DFT results

formula; space group; functional; volume of the unit cell [Å³]; number of atoms in the cell
Y2AlSi2; Immm; PET-OMat-S (machine-learned potential); 204.4; 10